According to HSE12, dihafnium silicide [Pnma, No. 62] has a cell volume V of 229.8 Å³ and a number of formula units Z of 4.
According to HSE06 hybrid DFT, copper germanium telluride [Cc, No. 9] has a cell volume V of 650.4 Å³ and a number of formula units Z of 4.
According to DFT (PBE), MoGeSi [P2<sub>1</sub>/m, No. 11] has a cell volume V (12 atoms) of 181.8 Å³ and a volume per atom of 15.15 Å³.
At the r2SCAN+rVV10 level, Y<sub>3</sub>Ag<sub>3</sub>HfTe<sub>8</sub> [R-3m, No. 166] shows a cell volume V (hexagonal axes) of 1354 Å³ and a number of atoms in the cell of 45.
At the r2SCAN meta-GGA level, LuPt2Si2 [I4/mmm] shows a cell volume V (Z = 2) of 167.2 Å³ and a volume per atom of 16.72 Å³.
At the r2SCAN meta-GGA level, GaAl3Sb4 [Pmm2] shows a cell volume V of 234.6 Å³, a number of formula units Z of 1 and a volume per atom of 29.32 Å³.
According to r2SCAN meta-GGA, Cr<sub>5</sub>Ga [Cmmm, No. 65] has a cell volume V (12 atoms) of 158.3 Å³.
At the rigid-ion Morse (force field) level, silicon(IV) oxide [Ima2, No. 46] (remark: doubtful) shows a cell volume V of 455.3 Å³ and a number of formula units Z of 8.
At the r2SCAN meta-GGA level, CsAgF<sub>6</sub> [R-3, No. 148] shows a cell volume V (hexagonal axes) of 419.8 Å³, a number of atoms in the cell of 24 and a volume per atom of 17.49 Å³.
According to HSEsol+SOC, CuIr<sub>3</sub> [Cmmm, No. 65] has a cell volume V of 107.3 Å³, a number of formula units Z of 2 and a volume per atom of 13.41 Å³.
At the PET-OMAD-S (machine-learned potential) level, silver aluminium oxide [P6<sub>3</sub>/mmc, No. 194] shows a cell volume V (8 atoms) of 87.74 Å³.
At the r2SCAN+rVV10 level, krettnichite (PbMn<sub>2</sub>V<sub>2</sub>O<sub>8</sub>(OH)<sub>2</sub>) shows a cell volume V (Z = 2) of 391.0 Å³.
At the r2SCANh+SOC level, LiSeAsS [Pm, No. 6] shows a cell volume V (Z = 1) of 83.18 Å³.
According to PET-OMAD-S (machine-learned potential), ScPdSn [F-43m, No. 216] has a cell volume V of 253.0 Å³ and a number of formula units Z of 4.
According to r2SCAN-L, SrAgAl<sub>6</sub> [P4/mmm, No. 123] has a cell volume V (8 atoms) of 165.0 Å³.
At the DFT (PBEsol) level, Ga2Al2AsSb3 [Cm] shows a cell volume V of 436.5 Å³ and a number of atoms in the cell of 16.
At the r2SCAN+rVV10 level, indium(II) sulfide [C2/m, No. 12] shows a cell volume V (32 atoms) of 852.2 Å³ and a volume per atom of 26.63 Å³.
At the r2SCAN meta-GGA level, HfZrV<sub>2</sub>Si<sub>4</sub> [Pmm2, No. 25] shows a cell volume V (8 atoms) of 125.0 Å³.
According to r2SCAN meta-GGA, Hf2Pd [I4/mcm] has a cell volume V of 234.4 Å³, a number of atoms in the cell of 12 and a volume per atom of 19.53 Å³.
According to GFN1-xTB (tight binding), InGa<sub>2</sub>BAs<sub>4</sub> [P3m1, No. 156] has a cell volume V (8 atoms) of 172.3 Å³ and a volume per atom of 21.54 Å³.
At the HISS+SOC level, Ag<sub>2</sub>InGaSeTe<sub>3</sub> [P1, No. 1] shows a cell volume V (8 atoms) of 244.5 Å³ and a volume per atom of 30.56 Å³.
According to DFT (PBEsol), CaMgS<sub>2</sub> [P4/mmm, No. 123] has a cell volume V of 80.43 Å³ and a number of formula units Z of 1.
At the r2SCAN+rVV10 level, NaMg<sub>2</sub>InTe<sub>4</sub> [I-42m, No. 121] shows a cell volume V of 565.8 Å³, a number of formula units Z of 2 and a volume per atom of 35.36 Å³.
According to DFT (PBEsol), CsCl3 [R-3m] has a cell volume V (hexagonal axes, Z = 3) of 371.8 Å³.